{"compound": "F6Na2Y", "space_group": "P-62m, #189", "method": "r²SCAN", "resistivity × MFP, worst axis [×10⁻¹⁶ Ω m²]": 82.2, "degree of transport spin polarisation [%]": -100}
{"compound": "Ni2B", "space_group": "Pnma", "system": "neutral Ni vacancy (15-fold site), 24-atom cell", "method": "r²SCAN", "electronic DOS in a window of about ±0.4 eV centered on the Fermi energy [states/eV per atom]": 0.532}